Calculated properties

When alpha-calcium zinc phosphate is calculated with r2SCAN, the bulk modulus K is 68 GPa.
When La4GaSe3 (Pm-3m) is calculated with r²SCAN+rVV10, the bulk modulus K is 69 GPa.
When GaMo2O6 (Pc) is calculated with r²SCAN+U, the bulk modulus K is 234 GPa.
When BaSrZn2Si2 (P-3m1) is calculated with r2SCAN, the bulk modulus K is 52 GPa.
We ran HSE06 on SrLaAg2Si2 (P-3m1) and found that its bulk modulus K is 63 GPa.
We ran r²SCAN+U on LiCaCu3Ru3O12 (R-3) and found that its bulk modulus K is 175 GPa.
When La6FeGe2S14 (P3) is calculated with r2SCAN, the bulk modulus K is 64 GPa.
As measured, Al (Fm-3m) has a bulk modulus of 70 GPa (typical value). When hcp aluminium is calculated with PBEsol, the bulk modulus K is 79 GPa.
We ran r2SCAN on Fe3Si (triiron silicide) (Fm-3m) and found that its bulk modulus K is 175 GPa.
We ran r²SCAN+rVV10 on CdIn2Se4 (cadmium indium selenide) (I-42m) and found that its bulk modulus K is 35 GPa.
When NaSe2 (disodium tetraselenide) (I-42d) is calculated with r²SCAN+rVV10, the bulk modulus K is 23 GPa.
When Sr3Ga2N4 (Pnna) is calculated with r2SCAN, the bulk modulus K is 89 GPa.
We ran PBEsol on Sr6Cu2AuBi3 (Immm) and found that its bulk modulus K is 37 GPa.
When Ta2CO (P3m1) is calculated with PBEsol, the bulk modulus K is 222 GPa.
When Mg5ZnS2Te4 (P3m1) is calculated with SOGGA, the bulk modulus K is 44 GPa.
We ran r²SCAN+rVV10 on Mg4Ni (I4/m) and found that its bulk modulus K is 52 GPa.